Simulation summary

Cd₂CuGaTe₄ in I4̄ / the study of doping limits (r2SCAN+rVV10, against HSE06's band edges) / p-type doping limit above the valence-band top: 0.08 eV / n-type doping limit below the conduction-band bottom: 0.50 eV / higher doping limit: 0.50 eV
K₂SnSrTe₄ in P2₁2₁2 / the study of doping limits (r2SCAN+rVV10, against HSE06's band edges) / p-type doping limit above the valence-band top: 0.34 eV / n-type doping limit below the conduction-band bottom: 0.65 eV